{"compound": "TaNb2Mo5", "space_group": "I4/mmm", "system": "-1% biaxial strain in the (001) plane", "method": "r²SCAN+SOC", "volume [Å³/atom]": 16.2}
{"compound": "CaAu4P2", "space_group": "R-3m", "method": "PBEsol", "volume [Å³/atom]": 18.3}